| compound | symmetry | method | result |
|---|---|---|---|
| ScHo₃O₆ | R3̄, #148 | r2SCAN meta-GGA | unit cell volume (hexagonal axes) 831.6 Å³; number of formula units Z 6; volume per atom 13.86 Å³ |
| GaIn2BN4 | Pm | GGA-PBE | unit cell volume (Z = 1) 98.88 Å³ |